According to r2SCAN+U+rVV10, CdMn<sub>2</sub>Br<sub>6</sub> (space group P-31m) has a minimum Mn–Br interatomic distance of 2.70 angstrom and a minimum Cd–Br interatomic distance of 2.77 angstrom.
According to r2SCAN meta-GGA, W5Si3 (space group I4/mcm) has a Si–Si nearest-neighbor distance of 2.47 angstrom, a W–W nearest-neighbor distance of 2.47 angstrom and a minimum W–Si interatomic distance of 2.53 angstrom.